First-principles data

Ti3Mn3Sn2 [P-6m2] by AM05 => volume of the conventional unit cell 122.5 Å³, number of atoms in the cell 8
CrTiHfN3 [P3m1] by PBEsol (remark: not the ground state) => volume of the conventional unit cell 58.19 Å³, number of formula units Z 1
W3OsC2 [P-6m2] by r2SCAN => volume of the conventional unit cell 71.88 Å³, number of formula units Z 1
FeRu2Ni2Cu [C2] by PET-OMat-S (machine-learned potential) (remark: not the ground state) => volume of the conventional unit cell 145.1 Å³, number of atoms in the cell 12